Calculated properties

Compound	Symmetry	Theory	Result
Nb4CoGa	P4/mcc	DFT-r2SCAN	average atomic basin volume of niobium from Bader analysis 16.6 Å^3; average atomic basin volume of cobalt from Bader analysis 14.6 Å^3; average atomic basin volume of gallium from Bader analysis 17.1 Å^3
monoclinic La6Si2PBr3	#12	r2SCAN+rVV10	average atomic basin volume of lanthanum from Bader analysis 25.0 Å^3; average atomic basin volume of silicon from Bader analysis 35.1 Å^3; average atomic basin volume of phosphorus from Bader analysis 32.2 Å^3; average atomic basin volume of bromine from Bader analysis 34.5 Å^3
YIrB4	I4/mmm	DFT-r2SCAN	average atomic basin volume of yttrium from Bader analysis 13.4 Å^3; average atomic basin volume of iridium from Bader analysis 17.8 Å^3; average atomic basin volume of boron from Bader analysis 8.7 Å^3
monoclinic Sn4Se3S2	#12	r2SCAN+rVV10	average atomic basin volume of tin from Bader analysis 20.9 Å^3; average atomic basin volume of selenium from Bader analysis 30.6 Å^3; average atomic basin volume of sulfur from Bader analysis 30.7 Å^3
cubic Fe10GaB3	#225	DFT-r2SCAN	average atomic basin volume of iron from Bader analysis 11.0 Å^3; average atomic basin volume of gallium from Bader analysis 13.8 Å^3; average atomic basin volume of boron from Bader analysis 8.8 Å^3
orthorhombic Sc6Pd5Al	#65	DFT-r2SCAN	average atomic basin volume of scandium from Bader analysis 11.2 Å^3; average atomic basin volume of palladium from Bader analysis 26.0 Å^3; average atomic basin volume of aluminum from Bader analysis 21.5 Å^3
Sr6Ge2NS	P21/c	r2SCAN+rVV10	average atomic basin volume of strontium from Bader analysis 22.0 Å^3; average atomic basin volume of germanium from Bader analysis 56.0 Å^3; average atomic basin volume of nitrogen from Bader analysis 22.0 Å^3; average atomic basin volume of sulfur from Bader analysis 33.9 Å^3
hexagonal NaCaYH6	#174	DFT-r2SCAN	average atomic basin volume of sodium from Bader analysis 9.3 Å^3; average atomic basin volume of calcium from Bader analysis 13.1 Å^3; average atomic basin volume of yttrium from Bader analysis 14.3 Å^3; average atomic basin volume of hydrogen from Bader analysis 10.9 Å^3
tetragonal Y4ZrIn5	#123	DFT-r2SCAN	average atomic basin volume of yttrium from Bader analysis 18.5 Å^3; average atomic basin volume of zirconium from Bader analysis 19.6 Å^3; average atomic basin volume of indium from Bader analysis 31.8 Å^3
SrPd2In4	Pnma	DFT-r2SCAN	average atomic basin volume of strontium from Bader analysis 18.7 Å^3; average atomic basin volume of palladium from Bader analysis 23.4 Å^3; average atomic basin volume of indium from Bader analysis 23.0 Å^3
orthorhombic C12H8Cl2N4Ni	#43	r2SCAN+rVV10	average atomic basin volume of nickel from Bader analysis 9.7 Å^3; average atomic basin volume of carbon from Bader analysis 10.2 Å^3; average atomic basin volume of nitrogen from Bader analysis 17.1 Å^3; average atomic basin volume of hydrogen from Bader analysis 5.8 Å^3; average atomic basin volume of chlorine from Bader analysis 27.9 Å^3
orthorhombic Ba3Pt2Au3	#63	DFT-r2SCAN	average atomic basin volume of barium from Bader analysis 27.0 Å^3; average atomic basin volume of platinum from Bader analysis 29.5 Å^3; average atomic basin volume of gold from Bader analysis 30.3 Å^3
monoclinic BaSrMgSi2O7	#4	DFT-r2SCAN	average atomic basin volume of barium from Bader analysis 24.3 Å^3; average atomic basin volume of strontium from Bader analysis 17.2 Å^3; average atomic basin volume of magnesium from Bader analysis 5.2 Å^3; average atomic basin volume of silicon from Bader analysis 2.9 Å^3; average atomic basin volume of oxygen from Bader analysis 17.4 Å^3
rhombohedral NaLi6SbO6	#166	DFT-r2SCAN	average atomic basin volume of sodium from Bader analysis 10.0 Å^3; average atomic basin volume of lithium from Bader analysis 2.9 Å^3; average atomic basin volume of antimony from Bader analysis 9.1 Å^3; average atomic basin volume of oxygen from Bader analysis 16.7 Å^3
tetragonal Au4InSnSb2	#139	DFT-r2SCAN	average atomic basin volume of gold from Bader analysis 24.9 Å^3; average atomic basin volume of indium from Bader analysis 19.1 Å^3; average atomic basin volume of tin from Bader analysis 20.6 Å^3; average atomic basin volume of antimony from Bader analysis 22.5 Å^3
tetragonal V4CrSi3	#140	DFT-r2SCAN	average atomic basin volume of vanadium from Bader analysis 10.4 Å^3; average atomic basin volume of chromium from Bader analysis 11.2 Å^3; average atomic basin volume of silicon from Bader analysis 16.2 Å^3
orthorhombic Ca5Au6In	#71	DFT-r2SCAN	average atomic basin volume of calcium from Bader analysis 13.3 Å^3; average atomic basin volume of gold from Bader analysis 30.8 Å^3; average atomic basin volume of indium from Bader analysis 22.3 Å^3
tetragonal LaMn2Al2C	#123	DFT-r2SCAN	average atomic basin volume of lanthanum from Bader analysis 21.9 Å^3; average atomic basin volume of manganese from Bader analysis 15.0 Å^3; average atomic basin volume of aluminum from Bader analysis 16.9 Å^3; average atomic basin volume of carbon from Bader analysis 12.8 Å^3
orthorhombic Y3Zn9Si2	#71	DFT-r2SCAN	average atomic basin volume of yttrium from Bader analysis 15.8 Å^3; average atomic basin volume of zinc from Bader analysis 17.1 Å^3; average atomic basin volume of silicon from Bader analysis 20.6 Å^3
ScNbCr4	F-43m	DFT-r2SCAN	average atomic basin volume of scandium from Bader analysis 10.5 Å^3; average atomic basin volume of niobium from Bader analysis 17.9 Å^3; average atomic basin volume of chromium from Bader analysis 15.3 Å^3
SrPdCuGa	R3m	DFT-r2SCAN	average atomic basin volume of strontium from Bader analysis 21.1 Å^3; average atomic basin volume of palladium from Bader analysis 25.4 Å^3; average atomic basin volume of copper from Bader analysis 19.4 Å^3; average atomic basin volume of gallium from Bader analysis 20.6 Å^3
trigonal LaScNi2Ga2	#164	DFT-r2SCAN	average atomic basin volume of lanthanum from Bader analysis 23.4 Å^3; average atomic basin volume of scandium from Bader analysis 10.6 Å^3; average atomic basin volume of nickel from Bader analysis 18.6 Å^3; average atomic basin volume of gallium from Bader analysis 19.5 Å^3
Zr2Ti3Al	P-62c	DFT-r2SCAN	average atomic basin volume of zirconium from Bader analysis 19.7 Å^3; average atomic basin volume of titanium from Bader analysis 17.5 Å^3; average atomic basin volume of aluminum from Bader analysis 22.3 Å^3
hexagonal lanthanum indium oxide	#194	DFT-r2SCAN	average atomic basin volume of lanthanum from Bader analysis 18.3 Å^3; average atomic basin volume of indium from Bader analysis 14.4 Å^3; average atomic basin volume of oxygen from Bader analysis 15.3 Å^3
Sc2ZnIn5	Amm2	DFT-r2SCAN	average atomic basin volume of scandium from Bader analysis 13.1 Å^3; average atomic basin volume of zinc from Bader analysis 20.4 Å^3; average atomic basin volume of indium from Bader analysis 25.3 Å^3
rhombohedral IrPd2Sn4	#166	DFT-r2SCAN	average atomic basin volume of iridium from Bader analysis 22.6 Å^3; average atomic basin volume of palladium from Bader analysis 20.2 Å^3; average atomic basin volume of tin from Bader analysis 20.9 Å^3
monoclinic TiSbTe4	#12	r2SCAN+rVV10	average atomic basin volume of titanium from Bader analysis 11.2 Å^3; average atomic basin volume of antimony from Bader analysis 23.8 Å^3; average atomic basin volume of tellurium from Bader analysis 36.4 Å^3
rhombohedral Tl2PuBrCl4	#166	r2SCAN+rVV10	average atomic basin volume of thallium from Bader analysis 32.9 Å^3; average atomic basin volume of plutonium from Bader analysis 19.9 Å^3; average atomic basin volume of bromine from Bader analysis 39.0 Å^3; average atomic basin volume of chlorine from Bader analysis 29.8 Å^3
orthorhombic Ba4AgAu3	#25	DFT-r2SCAN	average atomic basin volume of barium from Bader analysis 31.0 Å^3; average atomic basin volume of silver from Bader analysis 36.1 Å^3; average atomic basin volume of gold from Bader analysis 38.1 Å^3
hexagonal Ni3Cu	#187	DFT-r2SCAN	average atomic basin volume of nickel from Bader analysis 10.7 Å^3; average atomic basin volume of copper from Bader analysis 10.8 Å^3
monoclinic NaTlAgCl3	#11	r2SCAN+rVV10	average atomic basin volume of sodium from Bader analysis 9.1 Å^3; average atomic basin volume of thallium from Bader analysis 30.1 Å^3; average atomic basin volume of silver from Bader analysis 19.5 Å^3; average atomic basin volume of chlorine from Bader analysis 30.9 Å^3
orthorhombic Y2RhPt5	#55	DFT-r2SCAN	average atomic basin volume of yttrium from Bader analysis 12.2 Å^3; average atomic basin volume of rhodium from Bader analysis 16.7 Å^3; average atomic basin volume of platinum from Bader analysis 19.0 Å^3